DFT results

intermetallic CsIn3 (F222), substitutional Ga impurity at the In site (6-fold site), 1 out of 18 by DFT (PBEsol) => density of states within about 0.4 eV of the Fermi level 0.226 states/eV per atom
intermetallic Sc2TiMnAu8 (I4/mmm) by r²SCAN+rVV10 => density of states within about 0.4 eV of the Fermi level 0.330 states/eV per atom, spin polarisation near the Fermi level 5.96 %, largest spin moment on one atom 4.346 μB
intermetallic Ti3Ni4 (R-3) by MS-PBEl => density of states within about 0.4 eV of the Fermi level 0.787 states/eV per atom
Ca3La3Sn4 (Amm2), Y substituting for La (site 1 of 2), 1 in 9 by AM05 => density of states within about 0.4 eV of the Fermi level 0.650 states/eV per atom
intermetallic TaNbCo6Al4 (I4/mmm) by DFT-LDA => density of states within about 0.4 eV of the Fermi level 0.612 states/eV per atom
Zr2Ta2AlC3 (zirconium tantalum aluminum carbide) (P3m1), neutral Ta-on-Zr antisite (site 2 of 4), calculated in a cell of 48 atoms by r2SCAN meta-GGA => density of states within about 0.4 eV of the Fermi level 0.299 states/eV per atom
Zr2Sn (Pnma) by DFT-LDA => density of states within about 0.4 eV of the Fermi level 0.901 states/eV per atom
Sr2AsPF2 (Pm) by r²SCAN+D3(BJ) => density of states within about 0.4 eV of the Fermi level 0.149 states/eV per atom, energy of mixing from SrAsF and SrPF in the Cmcm structure 8.868 meV/atom
Ru4Cu3O12 (Im-3), N substituting for O, 1 in 24 by DFT (PBEsol) => density of states within about 0.4 eV of the Fermi level 0.653 states/eV per atom
LiSr2Fe2N3 (lithium strontium iron nitride) (C2/c) by DFT (PBEsol) => density of states within about 0.4 eV of the Fermi level 0.440 states/eV per atom, largest spin moment on one atom 1.655 μB
intermetallic Ti4MoNi (P4/mmm) by DFT-LDA => density of states within about 0.4 eV of the Fermi level 1.405 states/eV per atom
TiPt4S4Se6 (P3m1), neutral native Ti interstitial, calculated in a cell of 45 atoms by rev-vdW-DF2 => density of states within about 0.4 eV of the Fermi level 0.411 states/eV per atom
Ir4Pt6Ni2CuAu3 (P1), under an applied pressure of 3 GPa by DFT (PBEsol) => density of states within about 0.4 eV of the Fermi level 1.161 states/eV per atom
Ta4MnSi (tantalum manganese silicide) (P4/mcc) by TASK => density of states within about 0.4 eV of the Fermi level 0.850 states/eV per atom
purple plague (AuAl2) (Fm-3m), Mo substituting for Au, 25% Mo by r2SCAN meta-GGA => density of states within about 0.4 eV of the Fermi level 0.426 states/eV per atom
MgLaSb2 (P4/nmm), neutral Sb vacancy (8-fold site), 64-atom cell by DFT (PBEsol) => density of states within about 0.4 eV of the Fermi level 0.496 states/eV per atom